Calculated properties

| compound | symmetry | theory | result |
|---|---|---|---|
| MgZnO2 | R-3m, rhombohedral | DFT (r2SCAN) | cell volume V (hexagonal axes) 114.0 Å³; number of formula units Z 3; volume per atom 9.500 Å³ |
| AgSb | P-6m2, hexagonal | DFT (r2SCAN) | cell volume V 46.22 Å³; number of formula units Z 1 |
| CsNi3B3 | Cmcm, orthorhombic | DFT (r2SCAN) | cell volume V (56 atoms) 1105 Å³ |
| HfTiSi2 | Cmmm, orthorhombic | DFT (LDA) | cell volume V (8 atoms) 122.1 Å³ |
| fluorite CdF2 | Fm-3m | DFT (r2SCAN) | cell volume V (Z = 4) 156.4 Å³ |
| Ta2AuAl | P4mm | MACE-MPA-0 (machine-learned potential) | cell volume V 68.02 Å³; number of atoms in the cell 4 |
| Zn2SSe | I4_1/amd, tetragonal | PET-OMat-S (machine-learned potential) | cell volume V 288.1 Å³; number of formula units Z 4 |
| K3ScBr6 | C2/m | DFT-PBEsol | cell volume V (20 atoms) 687.5 Å³ |
| Au3Ag3Sn2 | Pm, monoclinic | PET-OMat-S (machine-learned potential) | cell volume V 160.3 Å³; number of formula units Z 1 |
| PdPtNi | P3m1, trigonal | MACE-MPA-0 (machine-learned potential) | cell volume V (3 atoms) 42.73 Å³; volume per atom 14.24 Å³ |
| BaLaCuS3 | Cmcm | DFT (r2SCAN) | cell volume V 605.0 Å³; number of formula units Z 4 |
| Mo4Cr | I4/m, tetragonal | r²SCAN+rVV10 | cell volume V 147.5 Å³; number of formula units Z 2 |
| NaCaBiCl6 | P-31c | r²SCAN+rVV10 | cell volume V 499.3 Å³; number of formula units Z 2 |
| RuPt | P4/mmm, tetragonal | DFT-PBEsol | cell volume V (2 atoms) 28.27 Å³ |
| 2H-gallium monophosphide | - | MACE-MPA-0 (machine-learned potential) | cell volume V (Z = 2) 83.96 Å³ |
| Cd3ZnSTe3 | R3m, rhombohedral | MACE-MPA-0 (machine-learned potential) | cell volume V (hexagonal axes) 774.7 Å³; number of formula units Z 3 |
| SnZnTe2 | R3m, rhombohedral | MACE-MPA-0+D3(BJ) (machine-learned potential) | cell volume V (hexagonal axes, 12 atoms) 379.1 Å³; volume per atom 31.59 Å³ |
| Sc8MgHf2 | C2/m, monoclinic | DFT (r2SCAN) | cell volume V (22 atoms) 533.3 Å³; volume per atom 24.24 Å³ |
| ZrMoN2 | R-3m, rhombohedral | DFT-PBEsol | cell volume V (hexagonal axes, Z = 3) 128.6 Å³ |
| Cr9C7N2 | Amm2 | DFT (r2SCAN) | cell volume V 291.6 Å³; number of formula units Z 2; volume per atom 8.100 Å³ |
| LiO2Br | P4_2/ncm, tetragonal | HSE06+D3 | cell volume V (16 atoms) 229.0 Å³ |
| AgBi2S3F | P21/m | PBEsol+D3 | cell volume V (14 atoms) 286.0 Å³ |
| Mg2ScPb | P4/mmm, tetragonal | rVV10 | cell volume V 91.99 Å³; number of formula units Z 1; volume per atom 23.00 Å³ |
| ScGaAlN3 | I4mm | MACE-MPA-0 (machine-learned potential) | cell volume V 121.6 Å³; number of formula units Z 2; volume per atom 10.14 Å³ |
| Ca2LaNbO6 | Fm-3m, cubic | SevenNet-l3i5 (machine-learned potential) | cell volume V (Z = 4) 642.7 Å³ |
| Ru4PtNi | Pm, monoclinic | DFT-PBEsol | cell volume V 158.3 Å³; number of atoms in the cell 12 |
| Ga2AlBP4 | P3m1, trigonal | GFN1-xTB (tight binding) | cell volume V (Z = 1) 157.1 Å³; volume per atom 19.64 Å³ |
| CsCuH4SO5 | Cm, monoclinic | MACE-MPA-0 (machine-learned potential) | cell volume V 335.2 Å³; number of atoms in the cell 24 |
| Nb6MnIn | Pm-3, cubic | DFT (r2SCAN) | cell volume V 143.8 Å³; number of formula units Z 1 |
| BaAl2HfO6 | P4/mmm | DFT (r2SCAN) | cell volume V (10 atoms) 104.2 Å³; volume per atom 10.42 Å³ |
| VFe4AlSn2 | R-3m, rhombohedral | PET-OMat-S (machine-learned potential) | cell volume V (hexagonal axes) 319.0 Å³; number of atoms in the cell 24 |
| Ti6PtAu | Pm-3, cubic | DFT (r2SCAN) | cell volume V (8 atoms) 129.5 Å³ |